{"formula": "NiPt3", "sg": "Cmmm", "case": "(001) surface, ending in half a plane of NiPt over 2 Pt", "xc": "DFT (r2SCAN)", "specific surface energy [J/m^2]": 2.1}
{"formula": "MoSi₂(110)/monolayer WSe₂", "xc": "r2SCAN+rVV10", "rigid work of separation [J/m^2]": 0.664, "equilibrium interlayer distance deq [Å]": 2.902, "WF of the contact [eV]": 4.157, "change in E_vac after adding the 2D layer [eV]": -0.102}
{"formula": "MgTiPd₂Bi₂", "sg": "#122", "xc": "DFT (r2SCAN)", "shear modulus G [GPa]": 35.0, "modulus of elasticity [GPa]": 93.7, "Poisson's coefficient ν": 0.34, "volumetric mass density [g/cc]": 9.00, "bulk modulus (K) [GPa]": 95.6, "universal anisotropic index": 0.18}
{"formula": "HfAu₄Cd", "sg": "#12", "xc": "hybrid DFT (HSE06)", "heat of formation [eV atom⁻¹]": -0.4}
{"formula": "Zr₅Al₃C(10-10) surface", "sg": "#193", "case": "Al termination above Zr", "xc": "DFT (r2SCAN)", "outward relaxation of surface Al atoms relative to the slab center [Å]": 0.01}
{"formula": "TbPdGa", "sg": "Pnma", "xc": "DFT (r2SCAN)", "relative increase in electrical resistivity with temperature at 300 K [% per K]": 0.34, "ρ(77 K) [uOhm cm]": 9.9, "8 nm wire resistivity at 300 K along the best of three axes [uOhm cm]": 54, "electronic mean free path λ at T = 300 K weighted by contribution to the current [nm]": 3.8, "transport relaxation time τtr (Drude model, 300 K) [fs]": 7.2, "electronic part of the thermal conductivity at 300 K derived from the electrical resistivity via the W–F law [W/(m K)]": 15}
{"formula": "Mn2(SO4)(OH)2", "sg": "C2/c", "case": "at 300 K", "xc": "r2SCAN+U", "lattice heat conductivity [W/(m K)]": 2.2, "lattice thermal conductivity κ_pure of isotopically pure material [W/(m K)]": 2.2, "lattice thermal conductivity of a polycrystal with 100 nm grains [W/(m K)]": 1.8, "phononic thermal diffusivity [mm²/s]": 0.90, "heat capacity at constant volume (Cv) [MJ/(m³ K)]": 2.45}
{"formula": "VNi₆In", "sg": "#123", "case": "neutral indium-on-nickel antisite defect (next to 8 Ni and 4 V), periodic cell with 32 atoms", "xc": "HISS", "D(E) averaged from about 0.4 eV below to about 0.4 eV above EF [states/eV per atom]": 0.496}
{"formula": "Na₃SbO₃", "sg": "#217", "case": "antimony self-interstitial", "xc": "r2SCAN with HSE06 band edges", "remark": "further charges may be stable", "no-phonon line energy for electron trapping by the defect in charge state +1 [eV]": 2.06, "lattice reorganization energy λ (e⁻ capture, initial q = +1) [eV]": 1.19, "mean energy of the phonons coupled to electron capture by a center of charge +1 [meV]": 30, "lower limit on the Huang–Rhys factor for electron capture by a center of charge +1": 39.6, "configuration-coordinate crossing-point barrier for electron capture by the +1 charge state [eV]": 0.16, "luminescence peak if a centre of charge +1 captures an electron radiatively [eV]": 0.87}
{"formula": "CuCoP2O7", "sg": "P1", "xc": "r2SCAN+U and HSE06", "remark": "signs depend on the cell's orientation", "piezoelectric stress coefficient e21 [C m⁻²]": 0.08, "piezoelectric stress coefficient e22 [C m⁻²]": 0.20, "piezoelectric stress coefficient e23 [C m⁻²]": -0.09, "piezoelectric stress coefficient e24 [C m⁻²]": -0.12, "piezoelectric stress coefficient e25 [C m⁻²]": 0.20, "piezoelectric stress coefficient e26 [C m⁻²]": -0.13}
{"formula": "Ag₂CdO₄", "sg": "#88", "case": "oxygen-site vacancy, reservoirs: phases into which the host would decompose", "xc": "r2SCAN with HSE06 band edges", "charge-state +2 formation energy (EF at the VB maximum) [eV]": -0.49, "charge-state +1 formation energy (EF at the VB maximum) [eV]": 0.15, "charge-state 0 formation energy (EF at the VB maximum) [eV]": 1.26, "charge-state -1 formation energy (EF at the VB maximum) [eV]": 3.26, "charge-state -2 formation energy (EF at the VB maximum) [eV]": 6.05}
{"formula": "SrYF₅", "sg": "#15", "case": "fluorine-site vacancy, 8f site, fractional coordinates 0.24, 0.46, 0.6", "xc": "r2SCAN with HSE06 band edges", "remark": "further charges may be stable", "ZPL energy for hole capture by the 0 charge state [eV]": 7.40, "avg. phonon energy (h⁺ capture at q = 0) [meV]": 36, "emission maximum assuming radiative hole capture by a center of charge 0 [eV]": 5.38}